DFT results

1. orthorhombic Cs₂USe₃ (Cmcm, no. 63): r2SCAN+rVV10 volume 40.4 Å³/atom